{"formula": "Sc2TiV5Mo4B8C4", "sg": "Cmmm", "xc": "r2SCAN", "unit-cell volume [Å³]": 489.6, "number of formula units Z": 2}
{"formula": "ScPdPtGa", "sg": "F-43m", "xc": "r2SCAN", "unit-cell volume (Z = 4) [Å³]": 255.4}
{"formula": "CuAu-ordered Ga2AsP", "xc": "SCAN", "unit-cell volume [Å³]": 85.60, "number of formula units Z": 1, "volume per atom [Å³]": 21.40}
{"formula": "Nb2Se", "sg": "P4/nmm", "xc": "r2SCAN+D3(BJ)", "unit-cell volume [Å³]": 112.8, "number of formula units Z": 2, "volume per atom [Å³]": 18.80}
{"formula": "SrMoF6", "sg": "I4/m", "xc": "PBEsol", "unit-cell volume [Å³]": 328.2, "number of formula units Z": 2}
{"formula": "Ga2AlAs3", "sg": "C222", "xc": "PBE+D3(BJ)", "unit-cell volume (Z = 4) [Å³]": 552.4}
{"formula": "Cu3AgSi2Se6", "sg": "P1", "xc": "PET-OMat-S (machine-learned potential)", "unit-cell volume [Å³]": 267.1, "number of formula units Z": 1}
{"formula": "LuZn3N3", "sg": "P6_3/mmc", "xc": "HSE06", "unit-cell volume [Å³]": 169.1, "number of atoms in the cell": 14, "volume per atom [Å³]": 12.08}
{"formula": "RbLiTeO4", "sg": "I-4", "xc": "PBEsol", "unit-cell volume (14 atoms) [Å³]": 257.4}
{"formula": "HgTaS2", "sg": "P-6m2", "xc": "vdW-DF-cx", "unit-cell volume (4 atoms) [Å³]": 84.16, "volume per atom [Å³]": 21.04}
{"formula": "Zr2AlC MAX phase", "sg": "P6_3/mmc", "xc": "PBEsol", "unit-cell volume [Å³]": 136.0, "number of formula units Z": 2}
{"formula": "HgGaF4", "sg": "P-1", "xc": "r2SCAN", "unit-cell volume (24 atoms) [Å³]": 361.7, "volume per atom [Å³]": 15.07}